First-principles data

Compound	Symmetry	Method	Result
KSbSe2	R-3m	MS0	volume of the unit cell (hexagonal axes, Z = 3) 355.0 Å³
Cr1 F6 Nb1	No. 123	r²SCAN	volume of the unit cell (Z = 1) 133.4 Å³; volume per atom 16.68 Å³
chalcopyrite CuAlSe2	No. 122	AM05	volume of the unit cell (16 atoms) 342.9 Å³
AgAlS2	Ama2	PBEsol	volume of the unit cell (Z = 8) 667.0 Å³
Au6 Sr2 Zn3	No. 167	r²SCAN	volume of the unit cell (hexagonal axes) 1352 Å³; number of formula units Z 6
La2NiO4	I4/mmm	PBE+U	volume of the unit cell 193.9 Å³; number of formula units Z 2
Co2 Cu3 Ni2	No. 166	EAM (force field)	volume of the unit cell (hexagonal axes, Z = 3) 238.5 Å³; volume per atom 11.36 Å³
ordered GeS0.5Se0.5	No. 166	AM05	volume of the unit cell (hexagonal axes, 12 atoms) 250.9 Å³
Li3Ho2YTe6	C2/m	r2SCAN+rVV10	volume of the unit cell 675.4 Å³; number of formula units Z 2
C1 Mo1 N1 Zr2	No. 129	r²SCAN	volume of the unit cell (Z = 2) 133.3 Å³
Ir1 Tc1 Ti2	No. 225	PBEsol	volume of the unit cell 230.4 Å³; number of atoms in the cell 16; volume per atom 14.40 Å³
Ge4 Ti1 V1	No. 22	PBE	volume of the unit cell (24 atoms) 371.7 Å³
CsCl-type OsSi	-	PBEsol	volume of the unit cell 25.37 Å³; number of formula units Z 1
C1 Cs3 O8 V1	No. 8	r2SCAN+rVV10	volume of the unit cell 476.3 Å³; number of formula units Z 2
K2 Pd3 Se4	No. 69	SevenNet-l3i5 (machine-learned potential)	volume of the unit cell (36 atoms) 991.8 Å³
InGa2AlO6	Cm	PBE	volume of the unit cell 234.3 Å³; number of formula units Z 2